DFT results

| crystal | space group | system | method | remark | surface energy σ [J m⁻²] |
|---|---|---|---|---|---|
| chalcopyrite lithium indium ditelluride | - | (100) surface plane | r2SCAN meta-GGA | perhaps lowered by a distortion | 0.44 |
| NiCo₂Ge₂ | P6̄m2, no. 187 | (112̄0) surface plane, film 5.8 angstroms in thickness | r2SCAN meta-GGA | not the ground state | 1.47 |
| Fe₃Ni₂₄Si₅ | Pm3̄m, no. 221 | (110) surface plane | r2SCAN meta-GGA | - | 2.52 |
| LiTi₂Te₄ | R3̄m, no. 166 | (112̄6) surface plane | r2SCAN+rVV10 | - | 0.49 |
| beta-strontium carbodiimide | - | (011̄2) surface plane, N termination above SrC | r2SCAN meta-GGA | - | 0.42 |
| Zr2CAs | P63/mmc | (10-11) surface | DFT (PBEsol) | - | 1.85 |
| Y₃Au₄Ga₇ | Immm, no. 71 | (100) surface plane | r2SCAN meta-GGA | - | 1.09 |
| Hf₃SnC | Cmcm, no. 63 | (011) surface plane | r2SCAN meta-GGA | - | 1.83 |
| A15 Mo3Ga | Pm-3n | (210) surface | r2SCAN meta-GGA | - | 2.89 |
| Mo3Re2C | P4132 | (111) surface | r2SCAN meta-GGA | - | 3.14 |
| cupric chromate (CuCrO₄) | Cmcm, no. 63 | (011) surface plane | r2SCAN meta-GGA | - | 0.44 |
| MgCdZn₂Se₄ | I4̄2m, no. 121 | (110) surface plane | r2SCAN+rVV10 | - | 0.54 |